r²SCAN with HSE06 band edges predicts that a missing Zn atom in ZnBeGe2N4 (I-4) has a zero-phonon line for electron capture in charge state -1 of 2.07 eV, a relaxation energy for electron capture in charge state -1 of 0.58 eV, a mean phonon energy ħω for electron capture at q = -1 of 70 meV, a Huang–Rhys factor (lower bound) for electron capture in the -1 charge state of 8.3, a classical activation energy for non-radiative electron capture by a centre of charge -1 of 0.95 eV and a PL peak position for radiative electron capture by the -1 charge state of 1.49 eV.
r²SCAN+rVV10 with HSE06 band edges predicts that interstitial Se in BaB2Se4 (Cccm) has a zero-phonon line for electron capture in charge state +2 of 1.79 eV, a relaxation energy for electron capture in charge state +2 of 0.64 eV, a mean phonon energy ħω for electron capture at q = +2 of 24 meV, a Huang–Rhys factor (lower bound) for electron capture in the +2 charge state of 26.4, a classical activation energy for non-radiative electron capture by a centre of charge +2 of 0.51 eV and a PL peak position for radiative electron capture by the +2 charge state of 1.15 eV.